Calculated properties

Q: What does GGA-PBEsol give for Ga3AlAs2Sb2 (Pmm2) (remark: without LO-TO splitting)?
A: The highest zone-center phonon frequency is 345 cm⁻¹.

Task: estimate the r²SCAN result for Hf3Pt5 (P4/mmm).
Answer: absorption of a small sphere in water (400 to 700 nm) 10 μm²/μm³ and absorption of a small sphere in water (700 to 1350 nm) 9.3 μm²/μm³

Q: What does r²SCAN+rVV10 give for Li2ReBr6 (R-3) (remark: not the ground state; doubtful)?
A: The mean electron effective mass is 1.89 electron masses.

Q: What does r²SCAN give for Mg₂O₄Zr (C2/m) (at a temperature of 300 K)?
A: The lattice thermal conductivity within one 100 nm grain (a) is 4.4 W/(m K), the lattice thermal conductivity within one 100 nm grain (b) is 10 W/(m K) and the lattice thermal conductivity within one 100 nm grain (c) is 6.0 W/(m K).

Q: What does r²SCAN give for AgCu₃F₇ (P1̄)?
A: The nearest neighbours (Cu–F) is 1.90 Å and the nearest neighbours (Ag–F) is 2.39 Å.

Task: estimate the r²SCAN+rVV10 result for NiSb₂ (010) covered by V₂AlC (0001).
Answer: work of separation 2.81 J/m², shortest distance across 2.51 Å and contact potential 0.15 eV

Q: What does r²SCAN+rVV10 shifted to the HSE06 gap give for Ca₂Cs₃PaS₆ (C2/m)?
A: The refractive index at long wavelengths is 2.10, the electronic permittivity is 4.40, the refractive index at 589 nm is 2.18, the birefringence at long wavelengths is 0.024, the birefringence at 589 nm is 0.032 and the Abbe number is 16.

Q: What does r²SCAN give for MgRuSn (Imma)?
A: The absorption of a small sphere in water (400 to 700 nm) is 22 μm²/μm³ and the absorption of a small sphere in water (700 to 1350 nm) is 9.7 μm²/μm³.

Task: estimate the r²SCAN result for Ni₁₅Zn₄Zr (P4/mmm).
Answer: states at the Fermi level 0.61 per eV per atom

Q: What does r²SCAN give for Ag4As (I4/m)?
A: The field gradient Vzz (Ag) is 0.78 ×10²¹ V/m², the field gradient's asymmetry (Ag) is 0.83, the field gradient Vzz (As) is -1.56 ×10²¹ V/m², the field gradient's asymmetry (As) is 0.00, the quadrupole coupling size (As) is 11.7 MHz and the highest NQR line (As) is 5.86 MHz.

Task: estimate the r²SCAN+rVV10 result for non-crystalline Si–C (85 at.% Si and 15 at.% C, density 2.364 g/cm³) (remark: a learned potential made the glass).
Answer: Young's modulus 129.536 GPa, mean bond length 2.240 Å, formation energy 0.271 eV/atom and pressure -2.898 GPa

Task: estimate the r²SCAN+rVV10 result for non-crystalline Ge–Si–Se (30 at.% Ge, 30 at.% Si and 40 at.% Se) (remark: a learned potential made the glass; its conductivities tend to be high).
Answer: Cahill-Pohl minimum thermal conductivity at 300 K 0.46 W/(m K), Cahill-Pohl minimum thermal conductivity at high temperature 0.48 W/(m K), longitudinal speed of sound 3.49 km/s and transverse speed of sound 2.00 km/s